DFT results

CaCuBi [P-62m], (10-10) surface, 12.4 Å film by DFT (PBEsol) → workfunction 2.56 eV
(11-20)-oriented rhombohedral Au2 Sb1 Sn1 surface [R-3m], 8.1-Å-thick slab by r2SCAN meta-GGA → workfunction 4.59 eV
HfZnAlGe [Pmmm], (101) surface by r2SCAN meta-GGA → workfunction 4.17 eV
(010)-oriented monoclinic Au1 Pd5 surface [C2/m], 4.1-Å-thick slab by HSE12s → workfunction 4.50 eV